Calculated properties

DFT-LDA run on FrNa2TaO4 [I-42m] (remark: doubtful) finished: hole eff. mass (directional harmonic avg.) = 1.534 m0
r2SCAN meta-GGA run on tetragonal ScTiIr₂ [P4/mmm, #123] finished: ħω_p = 4.81 eV, Fermi-surface rms average of v_F = 5.34 ×10⁵ m/s, figure of merit ρ_0λ = 11.9 ×10⁻¹⁶ Ω m², lowest plasma frequency ω_p = 3.50 eV, maximum Drude plasma frequency = 6.69 eV, ρλ along the most favorable axis = 5.93 ×10⁻¹⁶ Ω m²
HSE06 hybrid DFT run on rhombohedral Ba₂LaSbO₆ [R3̄, #148], F_{O} defect finished: (1+/1−) thermodynamic transition level above the valence band edge = 4.06 eV, (1+/1−) thermodynamic transition level below the conduction band edge = 1.79 eV
MACE-MPA-0 (machine-learned potential) run on hexagonal Ag₁₂Al₅Ga [P6̄2m, #189] finished: formation energy = -0.07 eV atom⁻¹
r²SCAN+rVV10 run on Rb3Dy3NpS8 [R-3m] finished: net magnetic moment excluding 4f moments = 0.00 μB per formula unit
r²SCAN+rVV10 run on cubic HfO₂(110)/BeS(110) interface finished: work per unit area to separate the interface into two free surfaces = 2.16 J/m^2, minimum distance across the interface d_min = 1.60 Å, interface dipole Δ = -4.23 eV
r2SCAN meta-GGA run on monoclinic Y₃Sc₄S₈ [C2/m, #12] finished: reflectance at 450 nm = 8 %, reflectance at 550 nm = 11 %, reflectance at 633 nm = 45 %, reflectance at 650 nm = 52 %
BEEF-vdW run on Heusler Ru2TiSn [Fm-3m] finished: formation energy = -0.57 eV atom⁻¹
AM05 run on Hf6In5Sb [Cmmm], (010) surface, 13.2 Å film finished: average DOS within approximately ±0.2 eV of the Fermi level = 0.698 states/eV per atom
r²SCAN+rVV10 run on tetragonal MgSn₃Te₄ [P4/mmm, #123] finished: elastic shear modulus = 29.9 GPa, modulus of elasticity in tension = 74.1 GPa, Poisson ratio (ν) = 0.24, ρ_calc = 6.06 g cm⁻³, bulk modulus (K) = 47.3 GPa, universal anisotropy index (5G_V/G_R + K_V/K_R − 6) = 1.9
r2SCAN meta-GGA run on Fe2PdPt [Cmmm] finished: ħω_p = 6.31 eV, Fermi-surface rms average of v_F = 6.00 ×10⁵ m/s, figure of merit ρ_0λ = 9.00 ×10⁻¹⁶ Ω m², lowest plasma frequency ω_p = 5.94 eV, maximum Drude plasma frequency = 6.68 eV, ρλ along the most favorable axis = 7.44 ×10⁻¹⁶ Ω m²
HSE06 hybrid DFT run on cubic NiAlCr₄S₈ [F4̄3m, #216] finished: calculated minimum direct band gap = 1.85 eV
r²SCAN+rVV10 run on monoclinic Na₂SbBr₅ [C2, #5] finished: shortest Sb–Br distance = 2.65 Å, shortest Na–Br distance = 2.87 Å
r2SCAN meta-GGA run on monoclinic hafnia, Nᵢ–Ta_{Hf} center (remark: Ta_Hf–N_i can rearrange into a lower defect) finished: (4+/3+) thermodynamic transition level above the valence band edge = 0.21 eV, (3+/2+) thermodynamic transition level above the valence band edge = 0.99 eV, (2+/0) thermodynamic transition level above the valence band edge = 1.41 eV, (3−/4−) thermodynamic transition level above the valence band edge = 4.81 eV
r2SCAN meta-GGA run on rhombohedral Hf₃Co₄Zn [R3̄m, #166] finished: zinc site moment = -0.06 μB
r2SCAN meta-GGA run on orthorhombic Ca₃Rh₃Zn [Cmcm, #63] finished: average Bader volume per Ca atom = 14.3 Å³, average Bader volume per Rh atom = 28.1 Å³, average Bader volume per Zn atom = 19.0 Å³
r²SCAN shifted to the HSE06 gap run on PbCuTe2O7 [Pbcm] finished: absorption threshold for vertical transitions at α = 1 μm⁻¹ = 3.55 eV, calculated optical absorption onset relative to E_g = 0.06 eV, absorption threshold for vertical transitions at α = 10 μm⁻¹ = 3.63 eV, α_direct at λ = 589 nm = 0.00 per μm, theoretical maximum power conversion efficiency of a 0.5 μm thick solar cell from direct absorption = 1.0 %
r²SCAN+rVV10 run on MgCdTe2 [P3m1] finished: band-gap shift per unit pressure = 83.7 meV/GPa, calculated hydrostatic deformation potential of the gap (dE_g/dlnV) = -3.37 eV, calculated a_V (lowest direct gap) = -3.37 eV, bulk modulus (K) = 40.3 GPa
r2SCAN meta-GGA run on hexagonal Sc₆CoSe₂ [P6̄2m, #189] finished: fractional change in magnetic moment per fractional change in volume = 2.88, bulk modulus (K) = 78.0 GPa
PET-OMAD-S+D3(BJ) (machine-learned potential) run on monoclinic BaSr₂CaTe₄ [P2/m, #10], (100) plane strained biaxially by +1% finished: E_strain = 1.170 meV per atom, mean biaxial stress (tension positive) = 0.529 GPa
r2SCAN meta-GGA run on hexagonal Mg₃Rh₂ZnIn₃ [P6̄2m, #189] finished: elastic constant C11 = 152 GPa, elastic constant C12 = 69.7 GPa, elastic constant C13 = 59.0 GPa, elastic constant C33 = 98.9 GPa, elastic constant C44 = 30.1 GPa
r²SCAN+rVV10 run on triclinic C₆H₁₈Cl₂CoN₁₈O₄ [P1, #1] finished: average net Bader charge per Co atom = 1.16 e, average net Bader charge per C atom = 1.34 e, average net Bader charge per O atom = -1.06 e, average net Bader charge per N atom = -0.82 e, average net Bader charge per H atom = 0.40 e, average net Bader charge per Cl atom = 1.28 e
r2SCAN meta-GGA run on tetragonal LaCuGa₃ (110) [I4mm, #107] finished: WF = 3.56 eV
r2SCAN meta-GGA run on orthorhombic Ru₂P (diruthenium phosphide) [Pnma, #62] finished: ε″ (interband, 0.5 eV) = 60, ε″ (interband, 0.75 eV) = 48, ε″ (interband, 1 eV) = 41, ε″ (interband, 1.25 eV) = 28, ε″ (interband, 1.5 eV) = 31, ε″ (interband, 2 eV) = 31
r²SCAN+rVV10 run on orthorhombic BaEr₂Se₄ [Pnma, #62], T = 300 K finished: lattice thermal conductivity = 2.5 W/m-K, isotopically pure κ_ph = 2.6 W/m-K, lattice thermal conductivity at a crystallite size of 100 nm = 1.8 W/m-K, thermal diffusivity due to phonons = 1.8 mm²/s, C_V = 1.43 MJ/(m³ K), heat-capacity-weighted mean anharmonic linewidth relative to frequency (%) = 1.1
r2SCAN meta-GGA run on tetragonal ZrFeAs₂ [P4/nmm, #129] finished: B_0 = 125 GPa
r2SCAN meta-GGA run on tetragonal ScFeC₂ [P4/nmm, #129] finished: volume-normalised absorption cross-section of a small spherical particle in water over 400–700 nm = 16 μm²/μm³, volume-normalised absorption cross-section of a small spherical particle in water over 700–1350 nm = 5.5 μm²/μm³
r2SCAN meta-GGA run on orthorhombic YVFe₁₀Co [Imm2, #44] finished: magnetic moment per atom = 1.86 Bohr magnetons per atom
r²SCAN+rVV10 shifted to the HSE06 gap run on tetragonal NH₄AlBr₄ [I4₁/a, #88] finished: refractive index n (λ → ∞) = 1.72, ε_∞ = 2.95, 589 nm refractive index = 1.74, long-wavelength birefringence = 0.022, birefringence at a wavelength of 589 nm = 0.024, Abbe no. = 38
r2SCAN meta-GGA run on FeNi3Zn2 [P4/mmm] finished: L* = 81, colour parameter a* = 2, yellowness (b*) = 5, CIELAB chroma C* = 5
HSE06 hybrid DFT run on tetragonal Cs₂IrCl₅F [I4mm, #107] finished: calculated band gap E_g = 1.50 eV
SOGGA run on KBaP [F-43m] finished: volume = 35.3 A^3/atom